Computed values

r²SCAN gives TiCuPt (P63/mmc) a volume per atom of 14.6 Å³/atom.
HSE06 predicts that L12 Pt3In (uniaxially strained by +1.2% along [001]) has a DOS near EF (about ±0.2 eV) of 0.598 states/eV per atom, a mean Fermi velocity ⟨vF⟩ of 4.901 10⁵ m/s, a strain energy per atom of 1.266 meV per atom and a σ_uniaxial (tensile > 0) of 2.039 GPa.
r²SCAN predicts that Ta6AlGe (Pm-3, No. 200) has a density of states at the Fermi level with spin-orbit coupling of 1.34 per eV per atom.
HSE06 predicts that monoclinic Nb12O29 has a maximum absolute local magnetic moment on Nb (atomic-sphere integration) of 0.12 μB.
r²SCAN gives Ho(TeO3)Cl (Pnma, No. 62) a highest polar LO phonon frequency of 851 cm⁻¹.
r²SCAN gives the (110) facet of zinc-blende vanadium nitride a surface energy per unit area of 1.67 J m⁻².
optB86b-vdW+U+SOC gives Bi2RuFeO6 (P4/mmm) a DOS near EF (about ±0.2 eV) of 0.425 states/eV per atom, a largest on-site spin moment of 4.344 μB and a maximum absolute site-resolved orbital moment m_orb of 0.037 μB.
r2SCAN+rVV10 predicts that the Ta2Se(001) (P4/nmm)/HgCdTe2(001) (P-4m2) [zincblende (100)] interface has a shortest interfacial contact distance of 3.11 angstrom and a dipole-induced potential shift at the interface of -0.47 eV.
WC gives BaSrCaF6 (Imm2, No. 44) a calculated electronic band gap of 6.80 eV.
r²SCAN predicts that Ba3Te2O9 (P63/mmc, No. 194) has a highest phonon frequency ω_max of 764 cm⁻¹, a mean phonon frequency of 322 cm⁻¹, a Debye temperature from the mean phonon frequency of 618 K, a largest phonon band gap of 62 cm⁻¹, an E_ZPE of 59.9 meV per atom and a constant-volume specific heat capacity at 298 K of 0.340 J g⁻¹ K⁻¹.
r2SCAN+rVV10 gives Na2MgUSe4 (P2/m) a hole effective mass along b of 0.53 mₑ.
r2SCAN+rVV10 predicts that CsVSe2 (C2/c, No. 15) has a net magnetic moment μ of 0.50 μ_B/atom.